First-principles data

formula  symmetry  theory  bulk modulus calculated with the HSE06 hybrid functional [GPa]  HSE06 shear modulus G [GPa]  Young's modulus calculated with HSE06 [GPa]
Zn2SnSiAs4  I-4  HSE06 hybrid DFT  68  40  101